Task: estimate the r2SCAN with HSE06 band edges result for magnesium at the gallium position in Ca₆GaN₅ in P6₃/mcm (remark: further charges may be stable).
Answer: zero phonon line (electron capture at charge 0) 1.00 eV, relaxation energy (electron capture at charge 0) 0.50 eV, mean phonon energy (electron capture at charge 0) 54 meV, lower bound on the Huang Rhys factor (electron capture at charge 0) 9.1, classical barrier to nonradiative capture (electron capture at charge 0) 0.13 eV and emission peak if radiative (electron capture at charge 0) 0.51 eV

Q: What does r2SCAN+U+rVV10 give for TlCu3Br8 in Pm?
A: The formation energy is -0.45 eV/atom.

Task: estimate the r2SCAN result for the (001) surface of PrMo2Si2C in P4/mmm (another cut).
Answer: surface energy 1.60 J/m2

Task: estimate the PBEsol result for CaSiPAs in I2₁2₁2₁ (remark: doubtful).
Answer: electron effective mass 0.48 m_e

Q: What does the RPA on the bulk modulus (on r2SCAN's orbitals) give for Ca₂Ni₃O₈ in C2/m?
A: The bulk modulus by the RPA is 139.7 GPa.

Task: estimate the r2SCAN+rVV10 with HSE06 band edges result for BaF₂ (111) on KCl (100).
Answer: valence offset (film less substrate) -1.93 eV and conduction offset (film less substrate) 0.312 eV

Q: What does HSE06 give for RbSr₂IO₆ in R3̄?
A: The calculated least direct gap is 4.92 eV, the calculated band gap with spin-orbit coupling is 4.56 eV and the calculated least direct gap with spin-orbit coupling is 4.92 eV.

Task: estimate the HSE06 result for an oxygen monovacancy in Bi₁₄Mo₅O₃₆ in C2 (direct coordinates 0.12 0.78 0.02, Wyckoff symbol 4c) (remark: further charges may be stable).
Answer: transition level above valence band (+2/+1) 2.71 eV, transition level below conduction band (+2/+1) 0.92 eV and transition level above valence band (+1/0) 3.34 eV

Task: estimate the r2SCAN+U+rVV10 result for Fe2Cr2O9 in C2/c.
Answer: bulk modulus 10 GPa

Task: estimate the r2SCAN result for Hf₃Rh₅/4H-SiC (0001).
Answer: interface energy 1.35 J/m²

Q: What does r2SCAN give for Mg₄AgIn₅ in P4/mmm?
A: The volume is 22.1 Å³/atom.

Q: What does r2SCAN+rVV10 give for CeTe₃ in Cmcm?
A: The cohesive energy is 4.11 eV/atom, the density is 6.93 g/cm³ and the formation energy with spin-orbit coupling is -1.146 eV/atom.